Li₂PdIn [F-43m, No. 216] by hybrid DFT (HSE06) => volume of the conventional unit cell 258.2 Å³, number of atoms in the cell 16